DFT results

BiInMoO<sub>6</sub> (Pca2<sub>1</sub>) / r2SCAN / cell volume: 470.5 Å³ / number of formula units Z: 4
BC8 carbon / LDA / cell volume: 86.52 Å³ / number of atoms in the cell: 16 / volume per atom: 5.407 Å³
Sr<sub>5</sub>Sn<sub>3</sub> (I4/mcm) / PBEsol / cell volume: 1166 Å³ / number of formula units Z: 4
AgCuO<sub>2</sub> (P2<sub>1</sub>/c) / MACE-MPA-0 (machine-learned potential) / cell volume: 98.97 Å³ / number of formula units Z: 2
TiGeP2O (Cc, no. 9) / PBEsol (remark: doubtful: this method may have relaxed the cell to another structure than the given one) / cell volume (20 atoms): 380.0 Å³ / volume per atom: 19.00 Å³
Zn<sub>2</sub>Sn<sub>2</sub>As<sub>3</sub>Sb (P1) / r2SCAN / cell volume: 214.3 Å³ / number of formula units Z: 1 / volume per atom: 26.78 Å³
scandium disilicide (C2/m) / r2SCAN / cell volume (12 atoms): 209.4 Å³ / volume per atom: 17.45 Å³
Bi<sub>2</sub>In<sub>2</sub>TeSe<sub>5</sub> (R3m) / HSE06+D3 / cell volume (hexagonal axes, 30 atoms): 790.2 Å³
La3Rh7Zn2 (R-3m) / r2SCAN / cell volume (hexagonal axes, Z = 3): 645.1 Å³ / volume per atom: 17.92 Å³
indium orthophosphate (Cmmm) / HSE06 / cell volume: 118.6 Å³ / number of formula units Z: 2 / volume per atom: 9.880 Å³
HfTiGe2Si2 (F222) / PBEsol / cell volume: 374.9 Å³ / number of formula units Z: 4
AcLaTl<sub>2</sub>Te<sub>2</sub>Se<sub>2</sub> (P2/m) / r2SCAN / cell volume: 295.4 Å³ / number of atoms in the cell: 8